| Formula | Symmetry | Case | Theory | Remark | Result |
|---|---|---|---|---|---|
| h-boron nitride | - | interstitial Si atom | hybrid DFT (HSE06) | - | zero-phonon transition energy for electron capture by the q = +1 defect 2.86 eV; lattice reorganization energy λ (e⁻ capture, initial q = +1) 1.54 eV; luminescence band maximum for radiative capture of an electron by the defect with charge +1 1.32 eV; emission FWHM at 300 K for electron capture in charge state +1 0.78 eV |
| alpha-zinc pyrovanadate | C2/c | Zn interstitial | r²SCAN with HSE06 band edges | further charges may be stable | zero-phonon line energy E_ZPL for capture of a hole by the defect with charge +1 2.76 eV; relaxation energy for hole capture in charge state +1 0.67 eV; mean energy of the phonons coupled to hole capture by a centre of charge +1 91 meV; lower bound on the electron–phonon coupling strength (Huang–Rhys S) for hole capture at defect charge +1 7.3; classical NMP hole-capture barrier (initial charge state +1) 1.64 eV; PL peak position for radiative hole capture by the +1 charge state 2.09 eV |
| Mg4 S1 Se2 Te1 | P-4m2 | Te-site F | r²SCAN+rVV10 with HSE06 band edges | - | zero-phonon line energy E_ZPL for capture of a hole by the defect with charge 0 1.73 eV; relaxation energy for hole capture in charge state 0 1.21 eV; mean energy of the phonons coupled to hole capture by a centre of charge 0 24 meV; lower bound on the electron–phonon coupling strength (Huang–Rhys S) for hole capture at defect charge 0 50.0; classical NMP hole-capture barrier (initial charge state 0) 0.06 eV |
| Pb5ZrTi4O15 (PZT 20/80) | Cmm2 | Ti-site Al, site 4e at 0 0.1 0.45 | r²SCAN with HSE06 band edges | - | zero-phonon transition energy for electron capture by the q = 0 defect 3.01 eV; lattice reorganization energy λ (e⁻ capture, initial q = 0) 0.83 eV; mean phonon energy ħω for electron capture at q = 0 47 meV; lower bound on the Huang–Rhys factor S for electron capture in charge state 0 17.5; classical electron capture barrier for charge state 0 1.43 eV; luminescence band maximum for radiative capture of an electron by the defect with charge 0 2.18 eV |
| Pt2 Se3 Tl1 | P-3m1 | Se-site As | r²SCAN with HSE06 band edges | - | zero-phonon transition energy for electron capture by the q = 0 defect 0.76 eV; lattice reorganization energy λ (e⁻ capture, initial q = 0) 0.10 eV; mean phonon energy ħω for electron capture at q = 0 20 meV; lower bound on the Huang–Rhys factor S for electron capture in charge state 0 5.1; classical electron capture barrier for charge state 0 1.10 eV; luminescence band maximum for radiative capture of an electron by the defect with charge 0 0.66 eV |
| La2ZnPtO6 | P21/c | Fe on Zn's site | r²SCAN with HSE06 band edges | further charges may be stable | zero-phonon line energy E_ZPL for capture of a hole by the defect with charge 0 2.15 eV; relaxation energy for hole capture in charge state 0 0.38 eV; mean energy of the phonons coupled to hole capture by a centre of charge 0 54 meV; lower bound on the electron–phonon coupling strength (Huang–Rhys S) for hole capture at defect charge 0 7.0; classical NMP hole-capture barrier (initial charge state 0) 2.07 eV; PL peak position for radiative hole capture by the 0 charge state 1.77 eV |
| W7MoSe16 | P-6m2 | interstitial H | r²SCAN+rVV10 with HSE06 band edges | - | zero-phonon line energy E_ZPL for capture of a hole by the defect with charge 0 1.12 eV; relaxation energy for hole capture in charge state 0 0.12 eV; mean energy of the phonons coupled to hole capture by a centre of charge 0 25 meV; lower bound on the electron–phonon coupling strength (Huang–Rhys S) for hole capture at defect charge 0 4.7; classical NMP hole-capture barrier (initial charge state 0) 2.12 eV; PL peak position for radiative hole capture by the 0 charge state 1.00 eV |
| S4 Se1 Zn5 | I-4m2 | S-site vacancy, site 4f at 0 0.5 0.65 | r²SCAN with HSE06 band edges | - | zero-phonon line energy E_ZPL for capture of a hole by the defect with charge +1 1.90 eV; relaxation energy for hole capture in charge state +1 1.07 eV; mean energy of the phonons coupled to hole capture by a centre of charge +1 16 meV; lower bound on the electron–phonon coupling strength (Huang–Rhys S) for hole capture at defect charge +1 65.8; classical NMP hole-capture barrier (initial charge state +1) 0.16 eV; PL peak position for radiative hole capture by the +1 charge state 0.83 eV |